DFT results

We ran DFT (r2SCAN) on antiperovskite Mn3InN (Pm-3m) and found that its largest site-resolved magnetic moment is 3.29 μB, its net magnetization is 0.59 T, its abs(P(EF)) is 12 % and its magnetic energy difference ΔE = E_other − EFM (lowest-energy other order) is -99 meV per magnetic atom. Experimentally, Mn3InN (Pm-3m) has a saturation moment per atom of 0.618 μB (perovskite, ferromagnetic, per Mn atom).
When the La3Se4/SiGe(001) interface is calculated with r2SCAN with HSE06 band edges (remark: this method failed its lab check), the Schottky barrier to the conduction band is 0.38 eV and the Schottky barrier to the valence band is 0.66 eV.